DFT results

According to AM05, cubic SRO (remark: doubtful) has a total magnetic moment of 1.36 μB/formula unit.
According to DFT-HSE06, Cu3Hg2Ga3Si4Te16 (No. 81) has a total magnetic moment of 0.00 μB/formula unit.
At the r²SCAN+rVV10 level, MgCl2·2H2O (No. 12) shows a total magnetic moment of 0.00 μB/formula unit.
At the r²SCAN+rVV10 level, Sc4SbTe4 (No. 87) shows a total magnetic moment of 0.00 μB/formula unit.